Computed values

monoclinic WO5Te in Cc by HSE06 hybrid DFT → electronic permittivity 4.69, refractive index 2.17, birefringence 0.195, reflectance below the gap 0.136, electronic polarisability 13.0 Å³ per formula unit
melt-quenched amorphous SiBaON (27.4 at.% Si, 16.1 at.% Ba, 27.7 at.% O and 28.8 at.% N) by r2SCAN+rVV10 (remark: a learned potential made the glass; this method failed its lab check; its conductivities tend to be low) → Allen-Feldman thermal conductivity (600 K) 0.672 W/(m K)
Cs2Na2HfTe4 in C222 by HSE06+BSE → binding energy of the lowest direct exciton 0.974 eV, energy of the lowest bright exciton 2.233 eV
skutterudite cobalt triantimonide, under 1 GPa by r2SCAN meta-GGA → lowest optical phonon at the zone centre (negative if imaginary) 82.45 cm⁻¹, mean lattice thermal conductivity at 300 K 13.21 W/(m K), mean lattice thermal conductivity at 300 K with a single isotope of each element 13.37 W/(m K) [experiment: CoSb3 (skutterudite, Im-3) at ambient pressure: thermal conductivity 5 W/(m K) (300 K)]
orthorhombic Ba6TeS4 in Cmcm by r2SCAN+rVV10 → electrons outside the atoms per formula unit 0.22
rhombohedral RhAgSe2 in R-3m by r2SCAN meta-GGA → volume 19.4 Å³ per atom
Mg2CdZn3Te6 in P3m1 by r2SCAN meta-GGA → lowest optical phonon at the zone centre (negative if imaginary) 21.86 cm⁻¹, mean electronic relative permittivity 6.719, long-wavelength refractive index (mean over directions) 2.592
monoclinic Bi2MnSe4 (manganese bismuth selenide) in C2/m by r2SCAN+rVV10 → bulk modulus 49 GPa
rhombohedral Mg2Ba2RbF9 in R3m by r2SCAN meta-GGA → energy above hull 11 meV/atom, cohesive energy 5.03 eV/atom, density 4.79 g/cm³
tetragonal NiFeV2 in P4/mmm by r2SCAN meta-GGA → colour CIELAB (L*) 78, colour CIELAB (a*) 1, colour CIELAB (b*) 2, colour CIELAB (C*) 2
Pt2SnS6 in C2/m by r2SCAN+rVV10 and r2SCAN → strongest infrared line 282 cm-1, strongest infrared line's intensity 535 km/mol, total infrared intensity 1621 km/mol, highest polar longitudinal frequency 356 cm-1
tetragonal SnAlCuSe4 in I-4, silicon-on-aluminum substitution (Si_Al) by r2SCAN+rVV10 with HSE06 band edges → transition level above valence band (+1/-1) 1.38 eV, transition level below conduction band (+1/-1) 0.20 eV
trigonal IrRuCaP2 in P3221 by r2SCAN meta-GGA → formation energy -0.98 eV per atom
Ca6As3O in Cmc21 by r2SCAN+rVV10 → magnetisation 0.030 T, spin polarisation at Fermi level 28 %
orthorhombic Cu2Ni4Mo in Cmmm by r2SCAN meta-GGA → reflectance (450 nm) 65 %, reflectance (550 nm) 67 %, reflectance (633 nm) 66 %, reflectance (650 nm) 66 %
monoclinic FeTl3Na3O8 in C2/m by HSE06 hybrid DFT → calculated band gap 1.99 eV
Si (silicon), gold substitutional (Au_Si) by HSE06 hybrid DFT → transition level above valence band (+1/0) 0.19 eV, transition level below conduction band (+1/0) 0.96 eV, transition level above valence band (0/-1) 0.68 eV, transition level below conduction band (0/-1) 0.46 eV [experiment: Si (Fd-3m): defect level above the valence band 0.35 eV (for Au, donor level), defect level below the conduction band 0.77 eV (for Au, 300 K, donor), defect level above the valence band 0.62 eV (for Au, acceptor, substitutional), defect level below the conduction band 0.54 eV (for Au, acceptor, Au0/Au-)]
monoclinic CuSrSbOSe2 in P21/m, vanadium-on-copper substitution, optimal growth conditions for forming the defect by r2SCAN with HSE06 band edges (remark: further charges may be stable) → formation energy with Fermi level in mid gap 3.35 eV
rhombohedral SnInAu4Mg2 in R-3m by r2SCAN meta-GGA → unscreened plasma energy of free electrons 6.48 eV, least unscreened plasma energy over polarisations 6.32 eV, lowest plasmon 11.34 eV, plasmonic quality −ε1/ε2 at 633 nm 1.3, sunlight absorbed by an opaque piece 19 %, daylight through a 10 nm film 16 %
rhombohedral Ga4Pt3Pd in R3 by r2SCAN meta-GGA → states at the Fermi level 0.21 per eV per atom
tetragonal AuIr2Ti2 in P4/mbm, platinum-on-iridium substitution (Pt_Ir), substitution level 1/12 by DFT-LDA (remark: doubtful: it includes the strain energy of another functional's geometry) → substitution energy -0.37 eV
triclinic C11H19N3O6 in P-1 by r2SCAN+rVV10 shifted to the HSE06 gap → onset of direct absorption at 1 per μm 4.77 eV, calculated onset above band gap 0.09 eV, onset of direct absorption at 10 per μm 5.27 eV, direct absorption at 589 nm 0.00 per μm, efficiency of an ideal solar cell 0.5 μm thick by direct absorption 0.0 %
CoNb2S6 in P-1 by r2SCAN+rVV10 → largest spin moment within a sphere 1.03 μB
NiAl(110) on Sr-ended SrZrO3(101) (orthorhombic perovskite structure) by r2SCAN+rVV10 with HSE06 band edges → electron barrier 1.14 eV